{"formula": "Mn₄ZrP₂", "sg": "P4₂/mnm, #136", "xc": "r2SCAN", "ΔE_hull [meV atom⁻¹]": 39, "cohesion energy [eV atom⁻¹]": 4.31, "total DOS at the Fermi energy [per eV per atom]": 0.67, "bare linear specific-heat coefficient γb [mJ/(mol K²)]": 10.99, "calculated density [g/cc]": 6.71}
{"formula": "Fe₂YAsN", "sg": "Cmcm, #63", "xc": "r2SCAN", "ΔE_hull [meV atom⁻¹]": 27, "cohesion energy [eV atom⁻¹]": 5.02, "total DOS at the Fermi energy [per eV per atom]": 0.27, "bare linear specific-heat coefficient γb [mJ/(mol K²)]": 3.15, "calculated density [g/cc]": 6.83}
{"formula": "Bi₂SnZn", "sg": "I-42d, #122", "xc": "r2SCAN+rVV10", "ΔE_hull [meV atom⁻¹]": 76, "cohesion energy [eV atom⁻¹]": 2.48, "total DOS at the Fermi energy [per eV per atom]": 0.05, "bare linear specific-heat coefficient γb [mJ/(mol K²)]": 0.48, "calculated density [g/cc]": 7.34, "SOC-corrected formation energy [eV atom⁻¹]": 0.087}
{"formula": "a-Si₄₂C₅₈ (2.582 g/cm3)", "xc": "r2SCAN+rVV10", "remark": "a learned potential made the glass", "vibrational entropy (300 K) [k_B per atom]": 1.25, "zero-point vibrational energy [meV atom⁻¹]": 105}